Computed values

Q: What does r2SCAN's bands fitted to HSE06's (with spin-orbit coupling) give for Mg2Cd3TeS4 (space group I-4m2)?
A: The Eg of the adopted band structure in HSE06 with spin-orbit interaction is 1.68 eV.

Task: estimate the r2SCAN's bands fitted to HSE06's (with spin-orbit coupling) result for Bi6MoO12 (space group R-3, No. 148) (temperature: 900, bands: hse06, carriers: electrons, doping: 19).
Answer: Eg of the adopted band structure in HSE06 with spin-orbit interaction 2.44 eV

Task: estimate the r2SCAN's bands fitted to HSE06's (with spin-orbit coupling) result for chalcopyrite NaPN2 (space group I-42d).
Answer: Eg of the adopted band structure in HSE06 with spin-orbit interaction 6.16 eV

Task: estimate the r2SCAN's bands fitted to HSE06's (with spin-orbit coupling) result for ordered BeTe0.75Se0.25 (space group P-43m, No. 215) (temperature: 300, bands: hse06, carriers: electrons, doping: 19).
Answer: Eg of the adopted band structure in HSE06 with spin-orbit interaction 2.39 eV

Q: What does r2SCAN's bands fitted to HSE06's (with spin-orbit coupling) give for Zn2TeSe (space group P-4m2)?
A: The Eg of the adopted band structure in HSE06 with spin-orbit interaction is 1.73 eV.

Q: What does r2SCAN's bands fitted to HSE06's (with spin-orbit coupling) give for BaCu2TiTe4 (space group P3121, No. 152) (temperature: 600, bands: hse06, carriers: electrons, doping: 19)?
A: The Eg of the adopted band structure in HSE06 with spin-orbit interaction is 1.52 eV.

Task: estimate the r2SCAN's bands fitted to HSE06's (with spin-orbit coupling) result for ordered CuGaTe0.5Se1.5 (space group C2, No. 5).
Answer: Eg of the adopted band structure in HSE06 with spin-orbit interaction 1.22 eV